Crystal; Symmetry; Theory; Result
Fe₂Pt intermetallic; I4₁/amd; r2SCAN; unit cell volume (24 atoms) 321.1 Å³
magnesium zinc oxide (Mg₃ZnO₄); Pm3̄m; WC; volume of the unit cell (8 atoms) 76.69 Å³
NaSrZnSiC6; P3m1; r2SCAN; "unit cell volume (Z = 1) 144.1 Å³; volume per atom 14.41 Å³"
AlBP₂; R3m; PBE; unit cell volume (hexagonal axes, 12 atoms) 194.3 Å³
LaSbSiO₆; P312; r2SCAN; "volume of the conventional unit cell 113.8 Å³; number of atoms in the cell 9; volume per atom 12.64 Å³"
Al₄AsSb₃; R3m; r2SCAN; cell volume (hexagonal axes, 24 atoms) 666.6 Å³
La3Nb2N6; I4/mmm; r2SCAN; cell volume V (Z = 2) 334.8 Å³
gold tin antimonide (AuSn₈Sb); C222; PBEsol; unit cell volume (Z = 2) 546.0 Å³
silver(I) telluride; P6₃/mmc; PBEsol; unit cell volume (6 atoms) 129.7 Å³
HfZr4N5; R-3m; PBEsol; unit cell volume (hexagonal axes, 30 atoms) 351.9 Å³
half-Heusler SnAuMg; F4̄3m; PBEsol; "conventional cell volume (Z = 4) 264.9 Å³; volume per atom 22.08 Å³"
scandium gallium nitride (ScGaN₂); P3m1; PBE; "cell volume 52.91 Å³; number of formula units Z 1"
Cu₅Pd intermetallic; P4/mmm; PBEsol; unit cell volume (Z = 1) 71.46 Å³
LiTaIrAl intermetallic; F4̄3m; r2SCAN; "unit-cell volume 230.1 Å³; number of atoms in the cell 16"
Ba2SnSbO6; Fm-3m; MACE-MPA-0 (machine-learned potential); "cell volume V 608.8 Å³; number of formula units Z 4"
magnesium orthotellurate; R3̄; r2SCAN; "cell volume (hexagonal axes) 661.2 Å³; number of atoms in the cell 60"
SnGe₃S₂Se₂; R3m; HSE06; "cell volume (hexagonal axes) 560.6 Å³; number of atoms in the cell 24"
Sn2PbSi; Pmm2; PBE; "conventional cell volume (Z = 1) 134.2 Å³; volume per atom 33.55 Å³"
Hf₄CAs; I4₁md; PBEsol; volume of the unit cell (24 atoms) 461.4 Å³
wurtzite MgTe; P63mc; LDA; "volume of the unit cell (4 atoms) 130.1 Å³; volume per atom 32.52 Å³"
cobalt palladium silicide (CoPdSi₂); P2₁; PET-OMat-S (machine-learned potential); "unit cell volume 100.7 Å³; number of formula units Z 2"
BaPbLaF7; Imm2; r2SCAN; "volume of the conventional unit cell 318.0 Å³; number of atoms in the cell 20"
yttrium palladium antimonide (Y₂Pd₆Sb₃); P6̄2m; PBEsol; unit cell volume (Z = 1) 219.4 Å³
palladium selenide (Pd₂Se₃); Pbcn; PBEsol; "cell volume V 382.7 Å³; number of formula units Z 4"